{"formula": "orthorhombic B1 In1 N2", "sg": "Pmmn", "xc": "DFT (PBE)", "unit cell volume (Z = 2) [Å³]": 96.16}
{"formula": "trigonal ordered Si0.5Ge0.5", "sg": "P3m1", "xc": "DFT (PBEsol)", "volume of the unit cell (6 atoms) [Å³]": 128.7, "volume per atom [Å³]": 21.46}